Computed values

CoFe₄ [C2/m] | r²SCAN | D_calc: 8.14 g/cc
OsLuPO [P4/nmm] | r²SCAN | V/N: 15 Å³/atom
Al₂La₃ [Immm] | r²SCAN | D_calc: 5.345 g/cc | ⟨d_NN⟩: 3.006 Å | unit cell dimension a: 5.213 Å | b: 7.233 Å | lattice constant c: 7.757 Å | mean Al-site bond distance (CN = 9): 3.263 Å
InGa3N4 [P-43m] | r²SCAN | largest linear electro-optic coefficient: 0.93 pm/V | (n³r)_max: 14.2 pm/V | largest n³r divided by the dielectric constant along the field: 1.30 pm/V | optical refractive index: 2.48
HfS2 [R-3m], interstitial S | r²SCAN+rVV10 with HSE06 band edges | charge-state transition level (0/2+) referenced to the VBM: 0.53 eV | charge-state transition level (0/2+) under the CBM: 1.29 eV | charge-state transition level (2-/0) referenced to the VBM: 1.78 eV | charge-state transition level (2-/0) under the CBM: 0.03 eV
ScNa₃As₂Se₆ [C2/m] | r²SCAN | electron effective mass m*: 0.52 m₀
InGd₃O₆ [R3̄] | HSE | calculated VBM–CBM gap: 5.0 eV
PbVO(PO4) [P-1] | r²SCAN+U | effective mass of holes at 4° to the b-axis: 1.5 m₀ | m* of holes at 12° from the normal to (100): 20 m₀ | effective mass of holes in a direction inclined at 23° to [101̄]: 33 m₀
MgCu₂SiTe₃S [Cm], cobalt dopant on a magnesium site, in the growth limit that most favours this defect | r²SCAN+rVV10 with HSE06 band edges | ΔH_f (E_F = E_VBM + E_g/2): 1.16 eV
InRhCa [Pnma] | r²SCAN | principal EFG component V_zz at the In site: -6.37 ×10²¹ V/m² | asymmetry parameter of the electric field gradient at In: 0.30 | In quadrupolar coupling constant C_Q (absolute value): 119 MHz | In NQR frequency ν_NQR (highest line): 19.7 MHz
Dy4Rh7Ge6 [Im-3m] | r²SCAN | maximum phonon frequency: 255 cm-1 | average phonon frequency ⟨ω⟩: 155 cm-1 | equivalent Debye temperature for the first phonon frequency moment: 298 K | largest frequency gap in the phonon band structure: 20 cm-1 | ZPE: 28.9 meV per atom | specific heat c_v at 298 K: 0.223 J/(g K)
PbBeZn2Te4 [P3m1] | BEEF-vdW | calculated VBM–CBM gap: 0.5 eV
CrLiRb₂Br₆ [P3̄m1] | r²SCAN+U+rVV10 | principal EFG component V_zz at the Br site: 24.1 ×10²¹ V/m² | asymmetry parameter of the electric field gradient at Br: 0.18 | Br quadrupolar coupling constant C_Q (absolute value): 180 MHz | Br NQR frequency ν_NQR (highest line): 90.2 MHz
RhMg₃La (101̄) [P2₁/m] | r²SCAN | vacuum work function: 3.1 eV
Al₈Rh₂Ge [C2/m] | r²SCAN | V/N: 15 Å³/atom
Fe₃Ru₃TiHf₂Si₃ [Imm2] | r²SCAN | lowest q = 0 optical phonon frequency ν_opt (minus sign if imaginary): 124.5 cm-1